[r2SCAN+rVV10] trigonal Ta2C (10-10)/hexagonal V2AlC (10-10) stack: ideal work of separation = 3.66 J/m², shortest film–substrate distance = 1.93 Å, interfacial contact potential = 0.95 eV